Calculated properties

[r²SCAN+U+rVV10] Cs3V2Cl9 [#194]: mean Bader charge (Cs) = 0.88 e, mean Bader charge (V) = 1.76 e, mean Bader charge (Cl) = -0.68 e
[r2SCAN] CaPdAu [#74]: mean Bader charge (Ca) = 1.39 e, mean Bader charge (Pd) = -0.61 e, mean Bader charge (Au) = -0.78 e
[r2SCAN] CsLuCr2O8 [#164]: mean Bader charge (Cs) = 0.93 e, mean Bader charge (Lu) = 2.31 e, mean Bader charge (Cr) = 2.22 e, mean Bader charge (O) = -0.96 e
[r2SCAN] LiScIn4S8 [#160]: mean Bader charge (Li) = 0.89 e, mean Bader charge (Sc) = 1.90 e, mean Bader charge (In) = 1.45 e, mean Bader charge (S) = -1.07 e
[r²SCAN+rVV10] C26H32Cl2MnN4O2 [#2]: mean Bader charge (N) = -1.21 e, mean Bader charge (H) = 0.21 e, mean Bader charge (Mn) = 1.50 e, mean Bader charge (C) = 0.02 e, mean Bader charge (O) = -1.28 e, mean Bader charge (Cl) = -0.77 e
[r²SCAN+rVV10] C16H14Cu2I2S2 [#2]: mean Bader charge (Cu) = 0.40 e, mean Bader charge (C) = -0.06 e, mean Bader charge (H) = 0.07 e, mean Bader charge (S) = 0.06 e, mean Bader charge (I) = -0.43 e
[r2SCAN] RhPtAuIn [#216]: mean Bader charge (Rh) = -0.18 e, mean Bader charge (Pt) = -0.52 e, mean Bader charge (Au) = -0.23 e, mean Bader charge (In) = 0.93 e
[r2SCAN] Ba2ZnRhO6 [#225]: mean Bader charge (Ba) = 1.61 e, mean Bader charge (Zn) = 1.43 e, mean Bader charge (Rh) = 1.94 e, mean Bader charge (O) = -1.10 e
[r²SCAN+U] Mg2Ni2RhO6 [#12]: mean Bader charge (Mg) = 1.76 e, mean Bader charge (Ni) = 1.30 e, mean Bader charge (Rh) = 1.52 e, mean Bader charge (O) = -1.27 e
[r2SCAN] LaBi2O4Te [#123]: mean Bader charge (La) = 2.18 e, mean Bader charge (Bi) = 1.78 e, mean Bader charge (O) = -1.30 e, mean Bader charge (Te) = -0.56 e
[r²SCAN+rVV10] Ba4PI2Br [P2/m]: mean Bader charge (Ba) = 1.23 e, mean Bader charge (P) = -2.03 e, mean Bader charge (I) = -0.95 e, mean Bader charge (Br) = -0.99 e
[r2SCAN] NdIrSi [#198]: mean Bader charge (Nd) = 1.62 e, mean Bader charge (Ir) = -2.48 e, mean Bader charge (Si) = 0.86 e